[DFT-r2SCAN] Sc3MgC4 [Immm]: magnetic moment = 0.00 μB per formula unit
[r2SCAN+rVV10] Ag2PdO2 [Immm]: magnetic moment = 0.00 μB per formula unit
[DFT-r2SCAN] HfNbCu2 [P4mm]: magnetic moment = 0.00 μB per formula unit
[r2SCAN+U] Mn5SiO12 [P-1] (remark: the magnetic order is undecided): magnetic moment = 0.00 μB per formula unit
[DFT-r2SCAN] ScNi2Si3 [I4/mmm]: magnetic moment = 0.35 μB per formula unit
[DFT-PBEsol] V6AlGa [P-4m2]: magnetic moment = 0.00 μB per formula unit
[PBEsol+U] CoO [I-4m2]: magnetic moment = 0.00 μB per formula unit
[r2SCAN+rVV10] Lu3HgSn6 [Cmmm]: magnetic moment = 0.00 μB per formula unit
[r2SCAN+rVV10] Sr2UP3 [C2/m]: magnetic moment = 0.00 μB per formula unit
[r2SCAN+rVV10] SmAuAs2 [P4/nmm] (remark: 4f moments left out): magnetic moment = 0.00 μB per formula unit
[DFT-r2SCAN] Sc5Cr [Cmmm] (remark: not the ground state): magnetic moment = 3.80 μB per formula unit
[B3LYP] BaOsF6 [R-3m] (remark: another spin order may be lower): magnetic moment = 2.0 μB per formula unit
[DFT-PBE] ReRu2Rh2Ir3 [Cmmm]: magnetic moment = 0.00 μB per formula unit
[MGGAC] MnCo5Pt2 [I4/mmm] (remark: another spin order may be lower): magnetic moment = 13.82 μB per formula unit
[r2SCAN+U] NiTeO2 [P1]: magnetic moment = 0.00 μB per formula unit
[DFT-r2SCAN] KTl2PuF6 [C2/m]: magnetic moment = 5.0 μB per formula unit
[DFT-r2SCAN] HgCdZn2Ti9N8 [R3m]: magnetic moment = 0.00 μB per formula unit
[r2SCAN+rVV10] ZrSn2Se4 [Pbam]: magnetic moment = 0.00 μB per formula unit
[DFT-PBEsol] Mn4O5 [Cmcm] (remark: not the ground state): magnetic moment = 17.36 μB per formula unit
[mBJ] BaCaMnO4 [Fmm2]: magnetic moment = 0.00 μB per formula unit
[r2SCAN+U] hexagonal SrNiO3 [P6_3/mmc]: magnetic moment = 0.00 μB per formula unit
[r2SCAN+U+rVV10] Cs2S [Pnma]: magnetic moment = 0.00 μB per formula unit
[DFT-r2SCAN] NaAlO2 [I-42d]: magnetic moment = 0.00 μB per formula unit
[r2SCAN+rVV10] LiSnF3 [R3m]: magnetic moment = 0.00 μB per formula unit